Calculated properties

Within DFT-r2SCAN, Ba2WPN5 in P21 is found to have a conventional cell volume of 315.9 Å³ and a number of formula units Z of 2.